First-principles data

Crystal	Symmetry	Functional	Result
Ni2PdTe4	Fd-3m	DFT (r2SCAN)	ω_p 3.63 eV; RMS Fermi velocity 4.73 ×10⁵ m/s; λ × ρ_0 19.8 ×10⁻¹⁶ Ω m²; transport spin polarization 13 %
Mn2Si	P63/mmc	DFT (r2SCAN)	ω_p 4.29 eV; RMS Fermi velocity 5.12 ×10⁵ m/s; λ × ρ_0 15.1 ×10⁻¹⁶ Ω m²; lowest plasma frequency ω_p 3.91 eV; maximum Drude plasma frequency 4.47 eV; product of resistivity and electron mean free path along the most favourable axis 14.7 ×10⁻¹⁶ Ω m²
SrCu3Zn2	Cmcm	DFT (r2SCAN)	ω_p 4.43 eV; RMS Fermi velocity 5.42 ×10⁵ m/s; λ × ρ_0 15.0 ×10⁻¹⁶ Ω m²; lowest plasma frequency ω_p 3.36 eV; maximum Drude plasma frequency 4.95 eV; product of resistivity and electron mean free path along the most favourable axis 12.4 ×10⁻¹⁶ Ω m²
Zr2V4Ga3C3	C2/c	DFT (r2SCAN)	ω_p 2.05 eV; RMS Fermi velocity 2.16 ×10⁵ m/s; λ × ρ_0 28.4 ×10⁻¹⁶ Ω m²; lowest plasma frequency ω_p 1.51 eV; maximum Drude plasma frequency 2.40 eV; product of resistivity and electron mean free path along the most favourable axis 21.8 ×10⁻¹⁶ Ω m²
Zr2PdBe2	P4/mbm	DFT (r2SCAN)	ω_p 3.31 eV; RMS Fermi velocity 3.23 ×10⁵ m/s; λ × ρ_0 15.7 ×10⁻¹⁶ Ω m²; lowest plasma frequency ω_p 2.22 eV; maximum Drude plasma frequency 4.81 eV; product of resistivity and electron mean free path along the most favourable axis 7.54 ×10⁻¹⁶ Ω m²
SrMg2GaGe	I4mm	DFT (r2SCAN)	ω_p 4.17 eV; RMS Fermi velocity 7.86 ×10⁵ m/s; λ × ρ_0 23.2 ×10⁻¹⁶ Ω m²; lowest plasma frequency ω_p 3.03 eV; maximum Drude plasma frequency 4.63 eV; product of resistivity and electron mean free path along the most favourable axis 19.1 ×10⁻¹⁶ Ω m²
MoPt6Au	P4/mmm	DFT (r2SCAN)	ω_p 4.06 eV; RMS Fermi velocity 3.40 ×10⁵ m/s; λ × ρ_0 11.5 ×10⁻¹⁶ Ω m²; lowest plasma frequency ω_p 2.37 eV; maximum Drude plasma frequency 4.68 eV; product of resistivity and electron mean free path along the most favourable axis 8.75 ×10⁻¹⁶ Ω m²
Ba2Rh2Sb	C2/c	r2SCAN+rVV10	ω_p 1.51 eV; RMS Fermi velocity 3.59 ×10⁵ m/s; λ × ρ_0 84.2 ×10⁻¹⁶ Ω m²; lowest plasma frequency ω_p 1.21 eV; maximum Drude plasma frequency 1.90 eV; product of resistivity and electron mean free path along the most favourable axis 57.8 ×10⁻¹⁶ Ω m²
NiPt5	P-62m	DFT (r2SCAN)	ω_p 5.45 eV; RMS Fermi velocity 3.97 ×10⁵ m/s; λ × ρ_0 7.71 ×10⁻¹⁶ Ω m²; lowest plasma frequency ω_p 4.61 eV; maximum Drude plasma frequency 5.82 eV; product of resistivity and electron mean free path along the most favourable axis 7.03 ×10⁻¹⁶ Ω m²
CoPt3Cu2	Cmmm	DFT (r2SCAN)	ω_p 4.02 eV; RMS Fermi velocity 4.39 ×10⁵ m/s; λ × ρ_0 14.7 ×10⁻¹⁶ Ω m²; lowest plasma frequency ω_p 3.44 eV; maximum Drude plasma frequency 4.45 eV; product of resistivity and electron mean free path along the most favourable axis 11.8 ×10⁻¹⁶ Ω m²
Sc2MnFe3	P63/mmc	DFT (r2SCAN)	ω_p 1.72 eV; RMS Fermi velocity 1.50 ×10⁵ m/s; λ × ρ_0 27.3 ×10⁻¹⁶ Ω m²; lowest plasma frequency ω_p 1.42 eV; maximum Drude plasma frequency 1.85 eV; product of resistivity and electron mean free path along the most favourable axis 24.1 ×10⁻¹⁶ Ω m²
Mg2CuAu8	Immm	DFT (r2SCAN)	ω_p 6.26 eV; RMS Fermi velocity 9.74 ×10⁵ m/s; λ × ρ_0 12.9 ×10⁻¹⁶ Ω m²; lowest plasma frequency ω_p 5.55 eV; maximum Drude plasma frequency 6.77 eV; product of resistivity and electron mean free path along the most favourable axis 11.3 ×10⁻¹⁶ Ω m²
Sc5In	Amm2	DFT (r2SCAN)	ω_p 2.07 eV; RMS Fermi velocity 2.11 ×10⁵ m/s; λ × ρ_0 26.0 ×10⁻¹⁶ Ω m²; lowest plasma frequency ω_p 0.69 eV; maximum Drude plasma frequency 2.66 eV; product of resistivity and electron mean free path along the most favourable axis 17.9 ×10⁻¹⁶ Ω m²
Cu2AgZn	Pmmn	DFT (r2SCAN)	ω_p 8.33 eV; RMS Fermi velocity 11.7 ×10⁵ m/s; λ × ρ_0 8.59 ×10⁻¹⁶ Ω m²; lowest plasma frequency ω_p 7.76 eV; maximum Drude plasma frequency 9.34 eV; product of resistivity and electron mean free path along the most favourable axis 6.96 ×10⁻¹⁶ Ω m²
Sc2PdIn	P4/mmm	DFT (r2SCAN)	ω_p 4.46 eV; RMS Fermi velocity 5.16 ×10⁵ m/s; λ × ρ_0 13.7 ×10⁻¹⁶ Ω m²; lowest plasma frequency ω_p 4.03 eV; maximum Drude plasma frequency 4.66 eV; product of resistivity and electron mean free path along the most favourable axis 12.7 ×10⁻¹⁶ Ω m²
LaYAu2Ge2	P3m1	DFT (r2SCAN)	ω_p 1.34 eV; RMS Fermi velocity 2.94 ×10⁵ m/s; λ × ρ_0 97.5 ×10⁻¹⁶ Ω m²; lowest plasma frequency ω_p 1.08 eV; maximum Drude plasma frequency 1.46 eV; product of resistivity and electron mean free path along the most favourable axis 88.2 ×10⁻¹⁶ Ω m²
Y2IrPdSi4	Amm2	DFT (r2SCAN)	ω_p 4.71 eV; RMS Fermi velocity 6.80 ×10⁵ m/s; λ × ρ_0 15.7 ×10⁻¹⁶ Ω m²; lowest plasma frequency ω_p 2.70 eV; maximum Drude plasma frequency 5.58 eV; product of resistivity and electron mean free path along the most favourable axis 11.6 ×10⁻¹⁶ Ω m²
ZrRhGa	P63/mmc	DFT (r2SCAN)	ω_p 4.76 eV; RMS Fermi velocity 4.76 ×10⁵ m/s; λ × ρ_0 11.5 ×10⁻¹⁶ Ω m²; lowest plasma frequency ω_p 4.17 eV; maximum Drude plasma frequency 5.74 eV; product of resistivity and electron mean free path along the most favourable axis 7.77 ×10⁻¹⁶ Ω m²
beta-Sr2GeN2	-	DFT (r2SCAN)	ω_p 0.68 eV; RMS Fermi velocity 2.93 ×10⁵ m/s; λ × ρ_0 332 ×10⁻¹⁶ Ω m²; lowest plasma frequency ω_p 0.27 eV; maximum Drude plasma frequency 1.00 eV; product of resistivity and electron mean free path along the most favourable axis 169 ×10⁻¹⁶ Ω m²
CaLaAgSn	F-43m	DFT (r2SCAN)	ω_p 3.05 eV; RMS Fermi velocity 5.47 ×10⁵ m/s; λ × ρ_0 30.8 ×10⁻¹⁶ Ω m²
Rb3Ag2FeCl9	P-3m1	r2SCAN+U+rVV10	ω_p 1.06 eV; RMS Fermi velocity 3.21 ×10⁵ m/s; λ × ρ_0 151 ×10⁻¹⁶ Ω m²; lowest plasma frequency ω_p 0.82 eV; maximum Drude plasma frequency 1.16 eV; product of resistivity and electron mean free path along the most favourable axis 130 ×10⁻¹⁶ Ω m²
Sc4Mg5Ag	P4/mmm	DFT (r2SCAN)	ω_p 2.51 eV; RMS Fermi velocity 2.46 ×10⁵ m/s; λ × ρ_0 23.0 ×10⁻¹⁶ Ω m²; lowest plasma frequency ω_p 1.92 eV; maximum Drude plasma frequency 2.75 eV; product of resistivity and electron mean free path along the most favourable axis 19.2 ×10⁻¹⁶ Ω m²
Zr3Cu2Zn	Fd-3m	DFT (r2SCAN)	ω_p 2.32 eV; RMS Fermi velocity 1.91 ×10⁵ m/s; λ × ρ_0 18.6 ×10⁻¹⁶ Ω m²
BaYAg2	P4/mmm	DFT (r2SCAN)	ω_p 4.25 eV; RMS Fermi velocity 4.52 ×10⁵ m/s; λ × ρ_0 13.2 ×10⁻¹⁶ Ω m²; lowest plasma frequency ω_p 4.24 eV; maximum Drude plasma frequency 4.27 eV; product of resistivity and electron mean free path along the most favourable axis 13.2 ×10⁻¹⁶ Ω m²